Computed values

| Compound | Space group | Theory | Result |
|---|---|---|---|
| hexagonal As3 Co10 | P6<sub>3</sub>/mmc, hexagonal | r2SCAN | unit cell volume 355.4 Å³; number of formula units Z 2 |
| cubic zinc telluride | - | r2SCAN+rVV10 | unit cell volume 225.0 Å³; number of formula units Z 4 |
| rhombohedral Be2 F8 Pu1 Rb1 | R32, rhombohedral | r2SCAN | unit cell volume (hexagonal axes) 542.2 Å³; number of atoms in the cell 36 |
| hexagonal Ga1 In1 Se1 Te1 | P-6m2, hexagonal | PBE+D3(BJ) | unit cell volume (8 atoms) 236.9 Å³; volume per atom 29.62 Å³ |
| monoclinic F2 Hf2 O4 Sr1 | C2/c, monoclinic | r2SCAN | unit cell volume (Z = 4) 456.5 Å³ |
| cubic lithia | Pn-3m, cubic | PBEsol | unit cell volume (6 atoms) 70.82 Å³ |
| monoclinic N2 Ra1 | C2/c, monoclinic | PBEsol | unit cell volume (12 atoms) 232.5 Å³ |
| tetragonal Au1 In4 Ni1 | P4/mmm, tetragonal | r2SCAN | unit cell volume 128.8 Å³; number of formula units Z 1; volume per atom 21.47 Å³ |
| triclinic chromium(II,III) oxide | P-1, triclinic | HSE06 | unit cell volume 75.74 Å³; number of formula units Z 1 |
| monoclinic Ge1 Li6 Se8 Si2 Te2 Zn1 | P2<sub>1</sub>, monoclinic | r2SCAN+rVV10 | unit cell volume (Z = 2) 961.6 Å³ |
| Ta3Nb2MoC6 | P3m1 | PBEsol | unit cell volume 130.2 Å³; number of atoms in the cell 12 |
| monoclinic F6 Mn1 V1 | P2<sub>1</sub>/c, monoclinic | r2SCAN | unit cell volume 205.6 Å³; number of atoms in the cell 16 |
| Li2CuAsS4 | Pc | r2SCAN | unit cell volume 313.8 Å³; number of formula units Z 2; volume per atom 19.62 Å³ |
| triclinic Cl1 H6 Si2 | P1, triclinic | r2SCAN+D4 | unit cell volume 271.6 Å³; number of atoms in the cell 18; volume per atom 15.09 Å³ |
| monoclinic Ge6 La1 Mn4 | Cm, monoclinic | r2SCAN | unit cell volume 402.2 Å³; number of atoms in the cell 22 |
| SrCaSe6 | P-4 | r2SCAN | unit cell volume 202.0 Å³; number of formula units Z 1 |